First-principles data

According to r2SCAN, the (001) surface of La4PtAu3 [Pmm2] (ending in La over Au and, on the other side, ending in La over Pt) has a mean surface energy of 0.83 J/m² and a mean tensile surface stress averaged over directions of 1.3 N/m.

At the r2SCAN+rVV10 level, Ho6MnTe2 [P-62m] shows a vibrational free energy (50 K) of 18 meV/atom, a vibrational free energy (100 K) of 10 meV/atom, a vibrational free energy (200 K) of -19 meV/atom, a vibrational free energy (298 K) of -60 meV/atom, a vibrational free energy (600 K) of -230 meV/atom and a vibrational free energy (1000 K) of -516 meV/atom.

According to r2SCAN+U+rVV10 shifted to the HSE06 gap, UCoI6 [#2] has a refractive index at 589 nm (at 29° from b) of 2.16, a refractive index at 589 nm (at 56° from c) of 2.17 and a refractive index at 589 nm (at 12° from a) of 2.31.

According to PET-MAD-S 1.6 (machine-learned potential), TaLaBa2O6 [#12] (at 2.5 GPa) has a lowest optical phonon at the zone centre (negative if imaginary) of 53.11 cm⁻¹.

According to r2SCAN, Nb3W5 [Im-3m] has a volume of 16.6 Å³/atom.

According to HSE06, Ca2PF [Pmmn] (+1% biaxial strain in the (001) plane) has a lowest optical phonon at the zone centre (negative if imaginary) of 93.59 cm⁻¹.

At the AMSET without the carriers' screening of phonons (r2SCAN's bands fitted to HSE06's, with spin-orbit coupling) level, SnGeSe4 [#91] (temperature: 900, bands: hse06, carriers: holes, doping: 19) shows a Seebeck coefficient with 10¹⁹ holes per cm³ at 900 K by AMSET of -170 μV/K, a peak power factor with holes at 900 K by AMSET of 20.3 μW/(cm K²), a peak power factor with holes at 900 K by AMSET along the best axis of 21.1 μW/(cm K²), a ratio of the best axis's peak power factor with holes at 900 K by AMSET to the worst axis's at that doping of 1.1 and a peak figure of merit with holes at 900 K for an assumed lattice of 1.25.

According to r2SCAN, Mn2IrSi [F-43m] has a unscreened plasma energy of free electrons of 3.17 eV, a lowest plasmon of 19.51 eV, a sunlight absorbed by an opaque piece of 48 %, a daylight through a 10 nm film of 23 % and a mean interband ε2 from 800 to 2500 nm of 28.

According to r2SCAN, Ca4PdO6 [R-3c] has a highest mode slope of 5.1 cm-1/GPa, a highest mode Gruneisen parameter of 1.02, a least Gruneisen parameter of modes from 50 cm-1 of 0.66 and a bulk modulus of 119 GPa.

At the r2SCAN level, CuZrGe2 [#129] shows a resistivity times mean free path along worst axis of 22.1 ×10⁻¹⁶ Ω m².

At the HSE06 level, Ga3AsTe2Se [#8] shows a theoretical band gap of 1.39 eV.

At the HSE06 level, the S_P-S_P complex in gallium monophosphide (remark: the host may rearrange around S_P–S_P(0)) shows a metastable transition level above valence band (+1/0) of 1.38 eV and a metastable transition level below conduction band (+1/0) of 0.86 eV.

According to r2SCAN + SOC, WFe2Ba3O9 [#164] has a magnetic anisotropy constant of 0.062 MJ/m³ and a magnetic anisotropy energy of 0.038 meV per magnetic atom.

At the r2SCAN level, Y6ScAl2 [C2/m] shows a states at the Fermi level per eV per atom of its element (Y 4d) of 0.73, a states at the Fermi level per eV per atom of its element (Sc 3d) of 0.81 and a states at the Fermi level per eV per atom of its element (Al 3p) of 0.34.

According to r2SCAN+U, Mg2NiSe2O6Cl2 [#12] has an electrons per atom (filled shells, O 2p) of 5.0 and a band centre from the valence band top (filled shells, O 2p) of -3.01 eV.

At the HISS level, AlAu4ScMg2 [#166] shows a density of states within about 0.4 eV of the Fermi level of 0.283 states/eV per atom.

At the r2SCAN+rVV10 level, HNO3 [P21/c] shows an electron density of states mass of 7.9 m_e, an effective density of conduction states at 300 K of 5.6e+20 per cm³, a distance to the next conduction band of 0.00 eV, a hole mass of 8.1 m_e, a hole density of states mass of 15 m_e and an effective density of valence states at 300 K of 1.5e+21 per cm³.

According to HSE06, NpCaLiO5 [#15] has a theoretical band gap of 2.96 eV.

At the LDA level, Ga7MgCaSr [#25] (1 + 1 superlattice) shows a density of states within about 0.4 eV of the Fermi level of 0.253 states/eV per atom.

According to r2SCAN, In12NiSc4 [#229] has a colour CIELAB (L*) of 83, a colour CIELAB (a*) of 1, a colour CIELAB (b*) of 2 and a colour CIELAB (C*) of 2.

At the r2SCAN level, a (100) slab of CuNaSe2 [#58] shows a surface energy of 0.31 J/m2.

According to PBEsol, Li5PS [#123] (+1.6% uniaxial strain along [001]) has a theoretical band gap of 1.29 eV.

According to r2SCAN+rVV10, WRuCoTe6 [#2] (remark: the magnetic order is undecided) has a largest atomic moment of 1.11 μB, a magnetisation of 0.06 T, a size of the spin polarisation at Fermi level of 74 % and a lead of parallel spins over the best other order of 0.0 meV per magnetic atom.

At the r2SCAN level, Ba3Au2Zn2 [Immm] shows a reflectance (450 nm) of 58 %, a reflectance (550 nm) of 62 %, a reflectance (633 nm) of 64 % and a reflectance (650 nm) of 65 %.

According to r2SCAN, Ag3Mn [#139] has a shear modulus of 39 GPa and a Young's modulus of 104 GPa.

At the r2SCAN level, PtRh3Mg4 [#139] shows a states at Fermi level with spin-orbit coupling of 0.40 per eV per atom and a cohesive energy with spin-orbit coupling of 4.06 eV/atom.

At the HSE06 level, GdNaO2 [#141] shows a theoretical least direct gap of 5.45 eV.

At the r2SCAN level, Mg2La6Ca [#12] shows a shear modulus of 16.2 GPa, a Young's modulus of 40.4 GPa, a Poisson ratio of 0.25, a density of 4.79 g/cm³, a hydrostatic bulk modulus of 26.4 GPa and a universal anisotropy index of 1.1.

At the r2SCAN level, an isolated Mn solute atom in Co2EuAs2 [#139] (remark: it replaces Co) shows a heat of solution at saturation of 0.66 eV, a change of volume of 4.4 Å³ per solute atom and a solute moment of -3.3 μB.

According to HSE06, GdKSe4 [#125] has a theoretical band gap of 1.32 eV.

At the r2SCAN+U level, VP2O7 [#43] shows a mean on site force constant (V) of 548 N/m, a mean on site force constant (P) of 1053 N/m and a mean on site force constant (O) of 397 N/m.

At the r2SCAN+U level, GeVF4 [#31] shows an other spins edge below the valence band top of 2.33 eV and an other spins edge above the conduction band bottom of 0.22 eV.